{"compound": "amorphous Si-N-C (31 at.% N and 27 at.% C, balance Si, ρ = 2.677 g/cm³)", "method": "r²SCAN", "remark": "a learned potential made the glass", "ε(0)": 10.4}